Computed values

| Compound | Space group | Method | Result |
|---|---|---|---|
| Ta4NbMo2 | Cmmm | r²SCAN | conventional cell volume (14 atoms) 248.8 Å³; volume per atom 17.77 Å³ |
| Sm2(CN2)3 | C2/m | r²SCAN | unit cell volume 298.8 Å³; number of formula units Z 2; volume per atom 13.58 Å³ |
| Ti₂BiKO₆ | Pmma | GGA-PBEsol | unit cell volume (Z = 2) 254.2 Å³ |
| lithium antimonate (LiSbO₃) | R3̄c | r²SCAN | volume of the conventional unit cell (hexagonal axes, Z = 6) 310.6 Å³; volume per atom 10.35 Å³ |